Crystal; Space group; System; Theory; Remark; Result; measured
Sc5In2N7 (scandium indium nitride); #12; ordered, space group C2/m, 38% unlike pairs; vdW-DF-cx; -; average volume per atom 11.8 Å³ per atom; -
amorphous Al0.46Si0.43Y0.06Sr0.05O1.69; -; -; DFT (r2SCAN); a learned potential made the glass; ΔEf -3.075 eV per atom; -
potassium 5-azidotetrazolate; #14; -; DFT (r2SCAN); -; hole eff. mass (22° from c) 40 m_0; -
wurtzite CdSe; P63mc; -; revPBE+D3; -; "lattice parameter a 4.306 Å; cell parameter along the c axis 7.039 Å"; a = 4.3, c = 7.01 Å (wurtzite, 300 K)
lithium hexafluorotantalate; #148; -; DFT (r2SCAN); -; "Vzz at the Li nucleus -0.006 ×10²¹ V/m²; lithium electric field gradient (EFG) asymmetry parameter 0.00; magnitude of the Li quadrupole coupling constant 0.0059 MHz; highest ν_NQR(Li) 0.0029 MHz; Vzz at the Ta nucleus -0.70 ×10²¹ V/m²; tantalum electric field gradient (EFG) asymmetry parameter 0.00"; -
Ag2PoAt; #2; -; r2SCAN+rVV10; -; "Ag 4d PDOS at EF (states/eV/Ag atom) 0.014; Po 6p PDOS at EF (states/eV/Po atom) 0.14; At 6p PDOS at EF (states/eV/At atom) 0.022"; -
Y5ScN6 (yttrium scandium nitride); #12; -; DFT (r2SCAN); -; C46 -4.9 GPa; -
Ta7Fe6; R-3m; (01-12) surface, ending in half a plane of Ta over Ta and Fe; DFT (r2SCAN); -; scalar surface stress ½ Tr f (positive if tensile) 3.2 N/m; -
Ti4NbC4 (titanium niobium carbide); #87; -; DFT (r2SCAN); -; bulk modulus B 222 GPa; -
Ga2PAs; R-3m; -; PET-OMat-S+D3(BJ) (machine-learned potential); -; average volume per atom 21.8 Å³ per atom; -
Zn2InPN4; #31; -; DFT (r2SCAN); -; "Pugh's ratio B/G 2.03; longitudinal sound velocity 7.06 km/s; speed of sound (transverse waves) 3.85 km/s; Debye velocity 4.29 km/s; θD 566 K; minimal lattice thermal conductivity (k_min) 1.6 W/(m K)"; -
TlCuPu2Se4 (thallium copper plutonium selenide); #63; -; r2SCAN+rVV10; -; "ΔE_hull 3 meV/atom; cohesive energy 4.43 eV per atom; crystallographic density Dx 8.41 g/cm^3; formation enthalpy with spin-orbit coupling -1.279 eV per atom"; -
beta-NiZn; #221; -; DFT (r2SCAN); -; μ_Ni 0.21 μB; -
Hg2CdTeSe2; #36; electrons as charge carriers; HSE06+SOC; -; "(S²σ/τ)_max at T = 300 K 0.69 ×10¹⁰ W/(m K² s); (S²σ/τ)_max at T = 600 K 2.0 ×10¹⁰ W/(m K² s); (S²σ/τ)_max at T = 900 K 3.9 ×10¹⁰ W/(m K² s)"; -
LaPt3As; P4/nmm; -; DFT (r2SCAN); -; "⟨q_Bader⟩(La) 1.73 e; ⟨q_Bader⟩(Pt) -0.57 e; ⟨q_Bader⟩(As) 0.00 e"; -
RbKSi6As6; #8; -; DD-r2SCANH with spin-orbit coupling; -; theoretical bandgap energy 1.87 eV; -
Cd4SSe2Te; #160; biaxially strained by -1% in the (10-10) plane; MACE-MPA-0 (machine-learned potential); -; lowest optical phonon frequency at Γ (imaginary shown as negative) 25.04 cm^-1; -
Cd4SnSe5 (cadmium tin selenide); #139; using the Cd4SnS5 cell parameters; DFT (r2SCAN); -; theoretical bandgap energy 0.00 eV; -
intermetallic Pd3Ga2; #139; -; DFT (r2SCAN); -; "mean Bader atomic volume of palladium 16.5 Å^3; mean Bader atomic volume of gallium 11.6 Å^3"; -
Mn2NiAl; I-4m2; -; DFT (r2SCAN); -; "unscreened intraband plasma energy 2.49 eV; lowest bulk plasmon energy 17.69 eV; solar energy absorption of an opaque layer 46 %; light transmittance τv of a 10 nm layer 22 %; hyperbolic bandwidth 0.00 eV; mean interband ε″ (800–2500 nm) 31"; -
Rb4YAc3O8 (rubidium yttrium actinium oxide); #166; -; hybrid DFT (HSE06); -; theoretical bandgap energy 4.19 eV; -
intermetallic YRuSn; #189; -; DFT (r2SCAN); -; "mean Bader atomic volume of yttrium 15.2 Å^3; mean Bader atomic volume of ruthenium 24.5 Å^3; mean Bader atomic volume of tin 23.1 Å^3"; -
InP(100) covered by YSb; -; -; r2SCAN with HSE06 band edges; "this method failed a lab check: a barrier's change between two contacts on one III–V crystal; this method failed a lab check: a barrier's change between two nitrides or other such compounds on Si or Ge"; "n-type barrier height -0.11 eV; p-type barrier height 1.45 eV"; -
zincblende magnesium selenide; -; -; DFT (r2SCAN); -; theoretical lowest direct bandgap 3.33 eV; band gap = 4.05 eV (zinc blende, 300 K)
fcc Pt(100)/monoclinic Ba2ZnO3(001) contact; -; -; r2SCAN+rVV10 with HSE06 band edges; this method failed a lab check: a barrier's change between two metals on one substrate; "n-type barrier height 2.48 eV; p-type barrier height 1.99 eV"; -
Li3SrMnN3 (lithium strontium manganese nitride); #148; -; DFT (r2SCAN); -; "⟨q_Bader⟩(Li) 0.86 e; ⟨q_Bader⟩(Sr) 1.47 e; ⟨q_Bader⟩(Mn) 1.18 e; ⟨q_Bader⟩(N) -1.74 e"; -
CsNiPdF5 (cesium nickel palladium fluoride); #74; -; r2SCAN+U; -; "phonon cutoff frequency 593 cm^-1; highest zone-centre LO frequency 575 cm^-1; average phonon wavenumber 244 cm^-1; equivalent Debye temperature for the first phonon frequency moment 469 K; largest phonon DOS gap 29 cm^-1; zero-point energy correction 45.5 meV/atom"; -
NbRu6Al5; Cmmm; -; DFT (r2SCAN); -; "niobium 4d occupation number per atom 3.9; Nb 4d-band center vs. EF (occupied states) -3.16 eV; ruthenium 4d occupation number per atom 7.5; Ru 4d-band center vs. EF (occupied states) -2.21 eV; aluminum 3p occupation number per atom 2.0; Al 3p-band center vs. EF (occupied states) -3.54 eV"; -
Ba2Sr3Nb10O30 (barium strontium niobium oxide); #1; -; DFT (r2SCAN); -; "⟨q_Bader⟩(Ba) 1.66 e; ⟨q_Bader⟩(Sr) 1.66 e; ⟨q_Bader⟩(Nb) 2.89 e; ⟨q_Bader⟩(O) -1.24 e"; -
HoCu4Au; F-43m; -; DFT (r2SCAN); -; D(EF) 0.53 per eV per atom; -
ZnSnAsP; #24; valence-band holes; r2SCAN+SOC; The undoped crystal's own electrons and holes change the coefficient by 10 μV/K or more up to 10¹⁸ per cm³ at 900 K, and the second set's often at heavier doping and lower temperature too. Those values hang on the gap, and on giving electrons and holes the same relaxation time. r2SCAN usually makes a gap too narrow. HSE06 gives these bands a gap of 1.13 eV; "thermoelectric power at 900 K and a carrier density of 1e+18 cm⁻³ 476 uV/K; thermoelectric power at 900 K and a carrier density of 1e+19 cm⁻³ 451 uV/K; thermoelectric power at 900 K and a carrier density of 1e+20 cm⁻³ 265 uV/K; thermoelectric power at 900 K and a carrier density of 1e+21 cm⁻³ 111 uV/K"; -
barium phosphate; #166; point defect K_Ba, 6c (0, 0, 0.21); r2SCAN with HSE06 band edges; further charges may be stable; FWHM at 300 K of the luminescence from electron capture by a centre of charge 0 0.80 eV; -